First-principles data

Cu$_2$CdSiS$_4$ in #121, temperature: 300 K
functional: r2SCAN
intragranular κ$_{lat}$ along the a axis (grain size 100 nm): 2.2 W/mK
grain-interior phonon thermal conductivity parallel to b at 100 nm grain size: 2.2 W/mK
single-grain lattice thermal conductivity κ$_l$ (c axis, 100 nm grain): 1.6 W/mK

Na$_5$SrTaP$_4$ in #9
functional: r2SCAN shifted to the HSE06 gap
RI (long-wavelength limit): 2.51
high-frequency dielectric constant: 6.31
refractive index at 589 nm: 2.99
optical birefringence (λ → ∞): 0.063
refractive-index anisotropy at 589 nm: 0.077
direct absorption onset at α = 1 μm⁻¹: 2.23 eV

Ca$_2$P$_2$Se$_6$ in #14
functional: r2SCAN
energy above the convex hull: 0.0 meV/atom
energy of cohesion: 3.67 eV atom⁻¹
mass density: 4.04 g/cm³

GaAs in F-43m, Mg migration by the vacancy mechanism, zinc-blende, on Ga's site, paired with a vacancy of Ga, charge -4
functional: HSE06
remark: The guest and the vacancy have formal charges of one sign, so they may repel, and be kept together only by the definition; In r2SCAN a form with the empty site further from the guest, or the host further rearranged, lies up to 0.2 eV below the lowest compact form; The r2SCAN search in 216 sites also met a path whose top is at only about 1.8 eV
three-dimensional migration energy: 2.11 eV
peak energy of the highest guest-atom jump: 1.02 eV

Sc$_2$Cu$_2$Sn in #65
functional: r2SCAN
width of the hyperbolic region: 0.00 eV
average interband dielectric loss factor ε″ over the 800–2500 nm band: 28

Ba$_3$Zn$_2$In in #123
functional: r2SCAN
number of electrons in occupied 5p states per Ba atom: 6.0
band center ε_5p − E$_F$ of occupied Ba states: -14.11 eV
number of electrons in occupied 3d states per Zn atom: 10
band center ε_3d − E$_F$ of occupied Zn states: -7.28 eV
number of electrons in occupied 5s states per In atom: 1.7
band center ε_5s − E$_F$ of occupied In states: -4.95 eV

Ag$_3$Au$_{12}$Al in #123
functional: r2SCAN
density of states at the Fermi level with spin-orbit coupling: 0.31 per eV per atom

Mo$_2$NiPd$_6$ in #69
functional: r2SCAN
V$_{zz}$(Mo): -2.29 ×10²¹ V/m²
η of the EFG at Mo: 0.74
size of the Mo NMR quadrupolar coupling C$_Q$: 1.22 MHz
highest-frequency Mo NQR line: 0.337 MHz
V$_{zz}$(Ni): 2.98 ×10²¹ V/m²
η of the EFG at Ni: 0.06

InAl$_2$BSb$_4$ in #38
functional: PET-MAD-S 1.6 (machine-learned potential)
remark: metallic, and in good metals electrons carry most of the heat; the lattice part leaves out scattering by electrons, so may be too high
lowest zone-centre optic mode frequency (negative when imaginary): 34.47 1/cm
isotropic average of the lattice thermal conductivity tensor at 300 K: 12.69 W/mK
κ$_l$,avg (300 K, no isotope scattering): 12.92 W/mK

Zn$_3$BeSe$_4$ in #215
functional: r2SCAN
lattice thermal conductivity along the most conductive direction at 300 K (BTE, r2SCAN): 15.97 W/mK

Cs$_3$Ce$_2$ScTe$_6$ in #12
functional: r2SCAN+rVV10
m$_e$* (5° from a*): 1.8 m_e
electron effective mass m$_e$* along the b direction: 1.8 m_e
effective electron mass at 5° to the c direction: 2.0 m_e

MnFePtCo in #44, uniaxial strain ε = -3.6% along [100]
functional: HSE12s
remark: doubtful: it relaxed to a cell whose proportions differ from the given one's by over 8%
mean atomic volume: 14.6 Å³ per atom

SrAs in P-6m2
functional: r2SCAN+rVV10
n-type DOS effective mass: 0.32 m_e
CB effective density of states at 300 K: 4.6e+18 cm^-3
splitting between the lowest and second-lowest conduction bands: 2.26 eV
m$_h$: 0.67 m_e
effective hole mass for density of states calculations: 1.1 m_e
effective valence band density of states (300 K): 2.7e+19 cm^-3

ScPd8Al2 in Immm
functional: r2SCAN
average Bader volume of Sc: 9.7 Å3
average Bader volume of Pd: 18.3 Å3
average Bader volume of Al: 6.2 Å3

YAu$_2$Zn$_9$ in #141
functional: Meep, on r2SCAN
contrast of the reticle's dense line/space pattern: 94.0 %
best focus (BF) difference between two pitches on the photomask: 17.5 nm

Ti8FeAg3 in P4/mmm
functional: r2SCAN
E$_{form}$: -0.06 eV atom⁻¹